Calculated properties

tetragonal Ag₂HgGeS₄ in I4̄2m
functional: r2SCAN
electron density-of-states effective mass: 0.12 m_0
hole DOS mass: 1.94 m_0
minimum energy separation to the next conduction band for states near the CBM: 2.43 eV
m*_e along the lightest axis: 0.12 m_0
heaviest principal electron mass: 0.17 m_0
splitting between the spin-up and spin-down conduction band minima: 0.00 eV